Calculated properties

CuRhAsO6 (space group Cc) was studied in r2SCAN+U, where its mean Bader basin volume (Cu) equals 9.3 Å³, its mean Bader basin volume (Rh) equals 10.3 Å³, its mean Bader basin volume (As) equals 5.9 Å³ and its mean Bader basin volume (O) equals 11.2 Å³. Within DFT (r2SCAN), La2AgGa10 (space group I4/mmm) is found to have a mean Bader basin volume (La) of 23.5 Å³, a mean Bader basin volume (Ag) of 19.4 Å³ and a mean Bader basin volume (Ga) of 19.4 Å³. PtC10N2H10Cl2 (space group P-1) was studied in r2SCAN+rVV10, where its mean Bader basin volume (N) equals 11.7 Å³, its mean Bader basin volume (H) equals 6.1 Å³, its mean Bader basin volume (Pt) equals 20.9 Å³, its mean Bader basin volume (C) equals 10.6 Å³ and its mean Bader basin volume (Cl) equals 31.4 Å³. Sr2Pd4Ge3As (space group P-4m2) was studied in DFT (r2SCAN), where its mean Bader basin volume (Sr) equals 18.2 Å³, its mean Bader basin volume (Pd) equals 21.2 Å³, its mean Bader basin volume (Ge) equals 19.0 Å³ and its mean Bader basin volume (As) equals 20.8 Å³. Within r2SCAN+U+rVV10, SnVCl6 (space group P-31c) is found to have a mean Bader basin volume (Sn) of 12.8 Å³, a mean Bader basin volume (V) of 10.9 Å³ and a mean Bader basin volume (Cl) of 29.2 Å³. CaNi4Si2 (space group I4/mcm) was studied in DFT (r2SCAN), where its mean Bader basin volume (Ca) equals 12.6 Å³, its mean Bader basin volume (Ni) equals 12.7 Å³ and its mean Bader basin volume (Si) equals 14.9 Å³. Ba2AgIn3Ga4 (space group P-4m2) was studied in DFT (r2SCAN), where its mean Bader basin volume (Ba) equals 27.9 Å³, its mean Bader basin volume (Ag) equals 25.0 Å³, its mean Bader basin volume (In) equals 26.7 Å³ and its mean Bader basin volume (Ga) equals 23.5 Å³. Y4NiGe8 (space group Pmm2) was studied in DFT (r2SCAN), where its mean Bader basin volume (Y) equals 15.6 Å³, its mean Bader basin volume (Ni) equals 14.3 Å³ and its mean Bader basin volume (Ge) equals 23.3 Å³. Within DFT (r2SCAN), Nb5GaSb2 (space group I4/mcm) is found to have a mean Bader basin volume (Nb) of 16.5 Å³, a mean Bader basin volume (Ga) of 16.9 Å³ and a mean Bader basin volume (Sb) of 23.4 Å³. Within r2SCAN+U+rVV10, cesium tetrachlorochromate(II) (space group I4/mmm) is found to have a mean Bader basin volume (Cs) of 37.1 Å³, a mean Bader basin volume (Cr) of 11.3 Å³ and a mean Bader basin volume (Cl) of 30.7 Å³. Within DFT (r2SCAN), ScAg5Zn6 (space group Immm) is found to have a mean Bader basin volume (Sc) of 11.4 Å³, a mean Bader basin volume (Ag) of 18.5 Å³ and a mean Bader basin volume (Zn) of 14.8 Å³. Within DFT (r2SCAN), NiPt6Cu (space group P4/mmm) is found to have a mean Bader basin volume (Ni) of 9.8 Å³, a mean Bader basin volume (Pt) of 15.9 Å³ and a mean Bader basin volume (Cu) of 9.9 Å³. Within r2SCAN+rVV10, C2H5N3NaO4PS (space group P-1) is found to have a mean Bader basin volume (S) of 37.5 Å³. Within DFT (r2SCAN), Cs2CdZn3F12 (space group R-3m) is found to have a mean Bader basin volume (Cs) of 38.0 Å³, a mean Bader basin volume (Cd) of 13.8 Å³, a mean Bader basin volume (Zn) of 7.5 Å³ and a mean Bader basin volume (F) of 14.7 Å³. SrZrV2O8 (space group P-3m1) was studied in DFT (r2SCAN), where its mean Bader basin volume (Sr) equals 17.8 Å³, its mean Bader basin volume (Zr) equals 10.2 Å³, its mean Bader basin volume (V) equals 7.6 Å³ and its mean Bader basin volume (O) equals 17.5 Å³. AgNpO4 (space group P2_1/c) was studied in DFT (r2SCAN), where its mean Bader basin volume (Ag) equals 18.8 Å³, its mean Bader basin volume (Np) equals 13.8 Å³ and its mean Bader basin volume (O) equals 14.3 Å³. Within r2SCAN+rVV10, AgMnTe3 (space group C2/c) is found to have a mean Bader basin volume (Ag) of 21.9 Å³, a mean Bader basin volume (Mn) of 12.9 Å³ and a mean Bader basin volume (Te) of 33.5 Å³. Y2Ir2Ga (space group Immm) was studied in DFT (r2SCAN), where its mean Bader basin volume (Y) equals 15.1 Å³, its mean Bader basin volume (Ir) equals 26.7 Å³ and its mean Bader basin volume (Ga) equals 16.9 Å³. Within r2SCAN+U, Mn2Cm2O7 (space group Fd-3m) is found to have a mean Bader basin volume (Mn) of 7.1 Å³, a mean Bader basin volume (Cm) of 15.9 Å³ and a mean Bader basin volume (O) of 12.0 Å³. Within DFT (r2SCAN), Y2Ru3Si5 (space group Ibam) is found to have a mean Bader basin volume (Y) of 14.3 Å³, a mean Bader basin volume (Ru) of 19.6 Å³ and a mean Bader basin volume (Si) of 14.9 Å³. Within r2SCAN+U, NiTiF6 (space group R-3) is found to have a mean Bader basin volume (Ni) of 8.7 Å³, a mean Bader basin volume (Ti) of 6.5 Å³ and a mean Bader basin volume (F) of 14.2 Å³. KHgI3·H2O (space group Pna21) was studied in r2SCAN+rVV10, where its mean Bader basin volume (K) equals 22.4 Å³, its mean Bader basin volume (Hg) equals 27.4 Å³, its mean Bader basin volume (O) equals 19.8 Å³, its mean Bader basin volume (H) equals 2.8 Å³ and its mean Bader basin volume (I) equals 50.0 Å³. Ca9Sn5 (space group R-3) was studied in DFT (r2SCAN), where its mean Bader basin volume (Ca) equals 17.2 Å³ and its mean Bader basin volume (Sn) equals 58.9 Å³. Within DFT (r2SCAN), La12Fe6Sn (space group Im-3) is found to have a mean Bader basin volume (La) of 29.2 Å³, a mean Bader basin volume (Fe) of 24.5 Å³ and a mean Bader basin volume (Sn) of 47.6 Å³.